NaFe<sub>2</sub>F<sub>6</sub> [P4<sub>2</sub>nm, no. 102] by r2SCAN+U → unit-cell volume (18 atoms) 223.6 Å³
Pt<sub>4</sub>S [P-42<sub>1</sub>c, no. 114] by GGA-PBEsol → cell volume V 149.1 Å³, number of atoms in the cell 10
InSbAlAs<sub>3</sub> [Imm2, no. 44] by revPBE+D4+SOC → unit-cell volume 333.4 Å³, number of atoms in the cell 12, volume per atom 27.78 Å³
BaAu<sub>2</sub>Sn<sub>2</sub> [I4/mmm, no. 139] by GGA-PBEsol → volume of the conventional unit cell (10 atoms) 257.3 Å³